Computed values

With r²SCAN, we obtain for Sr₂SnSe₃F₂ (Pnma) a density of 5.14 g/cm³, an energy above competing phases of -10 meV/atom and a cohesive energy of 4.38 eV/atom.